Simulation summary

We ran r2SCAN on Ag8ZnGa2 (C2/m, no. 12) and found that its elastic constant (C11) is 136 GPa, its elastic constant (C12) is 90.6 GPa, its elastic constant (C13) is 67.5 GPa, its elastic constant (C22) is 117 GPa, its elastic constant (C23) is 93.8 GPa and its elastic constant (C33) is 144 GPa.
When SrAu2Ga5 (C2/m, no. 12) is calculated with r2SCAN, the elastic constant (C11) is 122 GPa, the elastic constant (C12) is 64.3 GPa, the elastic constant (C13) is 53.0 GPa, the elastic constant (C22) is 123 GPa, the elastic constant (C23) is 44.4 GPa and the elastic constant (C33) is 78.7 GPa.
We ran r2SCAN on Rh2Pt3Cu (P4/mmm, no. 123) and found that its elastic constant (C11) is 400 GPa, its elastic constant (C12) is 155 GPa, its elastic constant (C13) is 196 GPa, its elastic constant (C33) is 311 GPa, its elastic constant (C44) is 121 GPa and its elastic constant (C66) is 83.5 GPa.
When BaRhZnGa (R3m, no. 160) is calculated with r2SCAN, the elastic constant (C11) is 125 GPa, the elastic constant (C12) is 66.9 GPa, the elastic constant (C13) is 27.6 GPa, the elastic constant (C33) is 86.7 GPa, the elastic constant (C44) is 9.6 GPa and the elastic constant (C14) is -1.4 GPa.
When AsOF3 (P1) is calculated with r2SCAN+rVV10, the elastic constant (C45) is -1.3 GPa, the elastic constant (C46) is -2.0 GPa and the elastic constant (C56) is 1.1 GPa.
When Sc2Pd3Au2 (C2/m) is calculated with r2SCAN, the elastic constant (C11) is 215 GPa, the elastic constant (C12) is 124 GPa, the elastic constant (C13) is 99.8 GPa, the elastic constant (C22) is 188 GPa, the elastic constant (C23) is 125 GPa and the elastic constant (C33) is 190 GPa.
When ordered Mg0.5Hg0.5Se (Pmn2_1, no. 31) is calculated with r2SCAN+rVV10 and r2SCAN, the elastic constant (C44) is 21.6 GPa, the elastic constant (C55) is 22.2 GPa and the elastic constant (C66) is 7.9 GPa.
We ran r2SCAN on Ag2MgF5 (Pbcn) and found that its elastic constant (C44) is 9.4 GPa, its elastic constant (C55) is 23.2 GPa and its elastic constant (C66) is 19.3 GPa.
When Cu2UO2(PO4)2 (C2/m, no. 12) is calculated with r2SCAN, the elastic constant (C11) is 124 GPa, the elastic constant (C12) is 92.9 GPa, the elastic constant (C13) is 58.2 GPa, the elastic constant (C22) is 203 GPa, the elastic constant (C23) is 57.9 GPa and the elastic constant (C33) is 172 GPa.
We ran r2SCAN+rVV10 on MgCO3·3H2O nesquehonite and found that its elastic constant (C44) is 15.2 GPa, its elastic constant (C55) is 16.5 GPa, its elastic constant (C66) is 10.4 GPa, its elastic constant (C15) is 1.5 GPa, its elastic constant (C25) is 0.7 GPa and its elastic constant (C35) is 4.4 GPa.
We ran r2SCAN on ordered ZnGa0.5Al4.5 (P4/mmm, no. 123) and found that its elastic constant (C11) is 133 GPa, its elastic constant (C12) is 65.0 GPa, its elastic constant (C13) is 65.1 GPa, its elastic constant (C33) is 132 GPa, its elastic constant (C44) is 36.9 GPa and its elastic constant (C66) is 35.3 GPa.
We ran r2SCAN+U and HSE06 on YBi3Cr4O12 (Pm, no. 6) and found that its elastic constant (C46) is -0.1 GPa.
When Ni3AlSi (C2/m, no. 12) is calculated with r2SCAN, the elastic constant (C44) is 104 GPa, the elastic constant (C55) is 73.0 GPa, the elastic constant (C66) is 79.1 GPa, the elastic constant (C15) is 27.6 GPa, the elastic constant (C25) is 20.6 GPa and the elastic constant (C35) is -48.2 GPa.
We ran r2SCAN+rVV10 on C24H20O4PRe (I-4) and found that its elastic constant (C16) is 2.0 GPa.
When EuGa2 (Imma) is calculated with r2SCAN, the elastic constant (C44) is 45.6 GPa, the elastic constant (C55) is 48.4 GPa and the elastic constant (C66) is 49.4 GPa.
We ran r2SCAN+rVV10 on Ba3Mg2As4 (C2/m) and found that its elastic constant (C46) is 5.1 GPa.